Simulation summary

crystal, space group, theory, result
IrAg, Cmmm, r2SCAN, unit cell volume (Z = 2) 63.09 Å³
Pb2Rh, "Fddd, #70", PET-MAD-S 1.6 (machine-learned potential), unit cell volume (Z = 16) 1082 Å³